Simulation summary

## SrCaAuP (F-43m)
PET-OMAD-S (machine-learned potential) results
lowest optical phonon at the zone centre (negative if imaginary): 80.35 cm⁻¹
mean linear thermal expansion coefficient at 300 K: 17.89 10⁻⁶/K
mean Grüneisen parameter at 300 K: 1.699
heat capacity at constant pressure at 300 K: 99.04 J/(mol K)
entropy at 298.15 K: 168.20 J/(mol K)

## Y2Zn16Al (R3m)
r²SCAN results
energy above hull: 0.0 meV/atom
cohesive energy: 2.15 eV/atom
states at Fermi level: 0.18 per eV per atom
unenhanced Sommerfeld coefficient: 8.0 mJ/(mol K²)
density: 7.05 g/cm³

## PrFe2Ga8 (Pbam)
r²SCAN results
energy above hull: 25 meV/atom
states at Fermi level: 0.23 per eV per atom
unenhanced Sommerfeld coefficient: 5.8 mJ/(mol K²)
density: 7.41 g/cm³
net moment without 4f moments: 0.00 μB per formula unit

## Y3Sb2Se (P-3m1)
r2SCAN+rVV10 results
energy above hull: 10 meV/atom
cohesive energy: 5.18 eV/atom
states at Fermi level: 0.28 per eV per atom
unenhanced Sommerfeld coefficient: 3.90 mJ/(mol K²)
density: 5.92 g/cm³
formation energy with spin-orbit coupling: -1.625 eV/atom

## C49-TiSi2
r2SCAN, harmonic results
ratio of the lowest phonon gap's upper edge to its lower (1 if there is no gap) by r2SCAN: 1
zero-point energy by r2SCAN: 54.8 meV per atom
vibrational entropy at 298 K by r2SCAN: 58.5 J/(mol K)
experimental value: TiSi2 (orthorhombic, Fddd): standard entropy = 61.1 J/(mol K) (298 K)

## BiCuO4 (Cmmm), (001) in-plane biaxial strain of +1%, no out-of-plane cell relaxation
PBEsol+DMFT results
electronic heat capacity coefficient γ: 9.432 mJ/(mol K²)

## SnTaVS6 (P-31m)
PBEsol+DMFT results
remark: not the ground state
electronic heat capacity coefficient γ: 24.264 mJ/(mol K²)

## Sc4Ni2RuGa (R-3m)
r²SCAN results
energy above hull: 31 meV/atom
cohesive energy: 4.88 eV/atom
states at Fermi level: 0.50 per eV per atom
unenhanced Sommerfeld coefficient: 9.44 mJ/(mol K²)
density: 5.84 g/cm³

## ordered Hf0.5Ti0.5Zr2Ga2 (P4/m)
PBEsol+DMFT results
electronic heat capacity coefficient γ: 20.800 mJ/(mol K²)

## Rb2Sb3Te6 (C2/m)
a learned potential, harmonic, on a structure that the potential relaxed and DFT didn't results
ratio of the lowest phonon gap's upper edge to its lower (1 if there is no gap) by a learned potential: 1
zero-point energy by a learned potential: 15.7 meV per atom
vibrational entropy at 298 K by a learned potential: 551 J/(mol K)

## Tb3WO6(BO3) (P63)
r²SCAN results
isochoric heat capacity (50 K): 46 J/(mol K)
isochoric heat capacity (100 K): 112 J/(mol K)
isochoric heat capacity (200 K): 202 J/(mol K)
isochoric heat capacity (298 K): 252 J/(mol K)
isochoric heat capacity (600 K): 314 J/(mol K)
isochoric heat capacity (1000 K): 335 J/(mol K)

## YZrAs (P4/nmm)
r²SCAN results
energy above hull: 73 meV/atom
cohesive energy: 5.36 eV/atom
states at Fermi level: 0.53 per eV per atom
unenhanced Sommerfeld coefficient: 3.78 mJ/(mol K²)
density: 6.29 g/cm³

## ScOs3B4 (Cmcm)
a learned potential, quasi-harmonic to first order, at constant pressure, without any electrons' part, on a structure that the potential relaxed and DFT didn't results
heat capacity at constant pressure at 300 K by a learned potential: 151.2 J/(mol K)

## IrRuZnGa (F-43m), (110) biaxial strain, ε = -2%
PBEsol+DMFT results
electronic heat capacity coefficient γ: 10.536 mJ/(mol K²)

## CuZn2IrO6 (P21/c)
r2SCAN+U results
energy above hull: 61 meV/atom
states at Fermi level: 0.06 per eV per atom
unenhanced Sommerfeld coefficient: 1.4 mJ/(mol K²)
density: 7.62 g/cm³
formation energy with spin-orbit coupling: -1.126 eV/atom

## Sr5Al (C2/m)
r²SCAN results
energy above hull: 55 meV/atom
cohesive energy: 2.13 eV/atom
states at Fermi level: 0.73 per eV per atom
unenhanced Sommerfeld coefficient: 10.32 mJ/(mol K²)
density: 2.70 g/cm³

## Sr2Pt6AlB (R-3m)
r²SCAN results
energy above hull: 72 meV/atom
cohesive energy: 5.58 eV/atom
states at Fermi level: 0.32 per eV per atom
unenhanced Sommerfeld coefficient: 7.5 mJ/(mol K²)
density: 12.44 g/cm³
formation energy with spin-orbit coupling: -0.791 eV/atom

## RhPd6Ag (P4/mmm)
r²SCAN results
energy above hull: 38 meV/atom
cohesive energy: 4.09 eV/atom
states at Fermi level: 0.94 per eV per atom
unenhanced Sommerfeld coefficient: 17.76 mJ/(mol K²)
density: 11.65 g/cm³

## amorphous Ge40Te60
r2SCAN+rVV10 results
remark: a learned potential made the glass
vibrational entropy at 300 K: 5.62 k_B per atom
zero-point energy: 20.2 meV/atom

## Ti6W5Al (Immm), +1.5% uniaxial strain along [100]
PBEsol+DMFT results
electronic heat capacity coefficient γ: 29.92 mJ/(mol K²)

## ordered Sc2Zr0.5Ti0.5O (P-6m2), superlattice, 1/1 stacking
PBEsol+DMFT results
remark: doubtful: the k-mesh, or the interpolation on it, may be too coarse
electronic heat capacity coefficient γ: 10.828 mJ/(mol K²)

## Cr3FeIr12 (P4/mmm)
r²SCAN results
energy above hull: 13 meV/atom
cohesive energy: 6.49 eV/atom
states at Fermi level: 0.81 per eV per atom
unenhanced Sommerfeld coefficient: 30.4 mJ/(mol K²)
density: 18.95 g/cm³
formation energy with spin-orbit coupling: -0.206 eV/atom

## Sc2P (P4/nmm)
r²SCAN results
energy above hull: 35 meV/atom
cohesive energy: 4.97 eV/atom
states at Fermi level: 0.60 per eV per atom
unenhanced Sommerfeld coefficient: 4.26 mJ/(mol K²)
density: 3.60 g/cm³

## ZnGa4Al4 (I4/mmm)
r²SCAN results
energy above hull: 96 meV/atom
cohesive energy: 2.93 eV/atom
states at Fermi level: 0.36 per eV per atom
unenhanced Sommerfeld coefficient: 7.74 mJ/(mol K²)
density: 5.11 g/cm³